* NiSbAs (Pmn2_1, #31): r2SCAN compression modulus 108 GPa
* Ba3Bi2O8 (R-3m), holes: r²SCAN with spin–orbit coupling peak relaxation-time-normalized power factor at 300 K 8.6 ×10¹⁰ W/(m K² s), peak relaxation-time-normalized power factor at 600 K 20 ×10¹⁰ W/(m K² s), peak relaxation-time-normalized power factor at 900 K 25 ×10¹⁰ W/(m K² s)
* MnSbTe (P3m1, #156), nanosheet, 2-layer slab: rev-vdW-DF2+SOC calculated E_gap 0.0 eV
* SrGa3Al4 (P4/mmm, #123): r2SCAN interband ε2 at 3 eV 22, interband ε2 at 5 eV 4.3
* amorphous Hf54Si46 oxide: r2SCAN (remark: a learned potential made the glass) static relative permittivity εr 9.796
* MoPtAl2 (P4/mmm, #123), -1% (001) biaxial strain: HSEsol+SOC cell volume per atom 14 A^3/atom
* La5CO4 (Immm, #71): r2SCAN average QTAIM charge of La 1.59 e, average QTAIM charge of C -2.02 e, average QTAIM charge of O -1.48 e
* Cu7TiTa7TcN16 (C2/m), (130) surface: r2SCAN (remark: perhaps lowered by a distortion) surface energy per unit area 1.1 J/m^2
* Sc2SnSiO7 (Cm, #8): rigid-ion Morse (force field) (remark: doubtful: it relaxed to a cell whose proportions differ from the given one's by over 8%) lowest q = 0 optical phonon frequency ν_opt (minus sign if imaginary) -56.77 cm^-1
* Tl3PbI5 (P212121): r²SCAN+rVV10 average QTAIM charge of Tl 0.61 e, average QTAIM charge of Pb 1.03 e, average QTAIM charge of I -0.57 e
* BaCu2GeS4 (P3121), (10-10) surface, ending in S over Ge, from the bulk band edges: r2SCAN surface electron affinity χ 3.3 eV
* Ce2CuPuS5 (Cmc21): r2SCAN largest spin magnetic moment in an atom-centered sphere 4.68 Bohr magnetons
* ScTi2N3 (P-3m1, #164): r2SCAN cell volume per atom 10 A^3/atom
* Ba2ZnGa4Ge3 (P-4m2): r2SCAN Re(ε) at 633 nm -2.4, optical dielectric constant (imaginary part, 633 nm) 25
* PbO (R-3), (10-10) surface: r2SCAN surface energy per unit area 0.2 J/m^2
* TaSe2H (R3m, #160): LDA lowest q = 0 optical phonon frequency ν_opt (minus sign if imaginary) 158.2 cm^-1, mean clamped-ion dielectric constant 11.06, n∞ (orientational average) 3.326
* amorphous Si0.11Sb0.18S0.71: r²SCAN+D3 (remark: a learned potential made the glass; the network and its density may be an artifact of the potential) formation energy per atom -0.285 eV/atom
* Mg2GaPN4 (Pmn2_1, #31), N_Ga defect: r²SCAN with HSE06 band edges no-phonon line energy for hole trapping by the defect in charge state -1 2.13 eV, Franck–Condon relaxation energy on hole trapping by the -1 charge state 1.03 eV, mean phonon energy of the q → q + 1 hole-capture transition with q = -1 59 meV, classical energy barrier for hole capture by multiphonon emission at charge -1 0.30 eV, PL peak position for radiative hole capture by the -1 charge state 1.11 eV, photoluminescence linewidth at 300 K for recombination of a valence-band hole with the defect in charge state -1 0.64 eV
* Zr5Hg (P4/mmm, #123), same cell size and shape as Zr5Zn: MS-PBEl DOS within ~0.2 eV of EF 1.274 states/eV per atom
* ordered Mg0.25Cd0.75NbBi (Amm2, #38): PBEsol (remark: doubtful) DOS within ~0.4 eV of EF 0.491 states/eV per atom
* CoAuS2 (P2/c, #13): r2SCAN B/G 2.31, longitudinal wave speed cL 4.79 km s⁻¹, vt 2.51 km s⁻¹, mean sound speed 2.81 km s⁻¹, Debye characteristic temperature 328 K, amorphous limit of the lattice thermal conductivity 0.84 W/m·K
* Y3Zn7Ga4 (C2/m, #12), Ar_i defect: r2SCAN relaxation volume Ω_rel of an interstitial argon atom 48.1 Å3, change in total magnetic moment of the cell on adding one Ar atom 0.00 Bohr magnetons
* ThRuAlH2 (P6_3/mmc, #194): r2SCAN magnetization M 0.0 μB/atom
* GdZn12 (I4/mmm, #139): r2SCAN average QTAIM charge of Gd 1.46 e, average QTAIM charge of Zn -0.12 e